disilicon dinitride oxide (Cmc21, No. 36) | MACE-MPA-0+D3(BJ) (machine-learned potential) | volume of the conventional unit cell (Z = 4) 237.9 Å³
WRuO5 (I4mm, No. 107) | DFT-PBE | volume of the conventional unit cell (Z = 2) 241.1 Å³
MgCdZn2Te4 (Cm) | DFT (r2SCAN) | volume of the conventional unit cell 503.0 Å³ | number of formula units Z 2
face-centered cubic platinum | TPSS | volume of the conventional unit cell (4 atoms) 61.38 Å³
Mg2SSe (P3m1, No. 156) | PBEsol+D3 | volume of the conventional unit cell 194.1 Å³ | number of formula units Z 2
VK2H2F8 (P21/c, No. 14) | r²SCAN+U | volume of the conventional unit cell (26 atoms) 356.5 Å³
CdZn3O4 (Amm2) | DFT-PBE | volume of the conventional unit cell 225.6 Å³ | number of atoms in the cell 16
Zn2STe (I-42d, No. 122) | DFT-PBEsol | volume of the conventional unit cell 370.6 Å³ | number of formula units Z 4
Al2B2AsP2Sb (P1, No. 1) | SevenNet-0 (machine-learned potential) | volume of the conventional unit cell (8 atoms) 145.4 Å³
CuCoAl (P-62m) | DFT-PBEsol | volume of the conventional unit cell (9 atoms) 106.3 Å³
aluminum monoxycarbide (R-3m, No. 166) | DFT (r2SCAN) | volume of the conventional unit cell (hexagonal axes, Z = 6) 236.9 Å³
Hf6CN (P-31c, No. 163) | DFT (r2SCAN) | volume of the conventional unit cell (Z = 2) 283.2 Å³
rocksalt lead polonide | DFT (r2SCAN) | volume of the conventional unit cell 296.1 Å³ | number of formula units Z 4
Zr3TaSi2 (Fmm2) | DFT-PBEsol | volume of the conventional unit cell 430.3 Å³ | number of formula units Z 4
Sn2GeS3 (Cm, No. 8) | DFT-PBEsol | volume of the conventional unit cell 267.1 Å³ | number of formula units Z 2
Al4P3N (P-43m) | DFT-PBE | volume of the conventional unit cell 141.7 Å³ | number of atoms in the cell 8 | volume per atom 17.71 Å³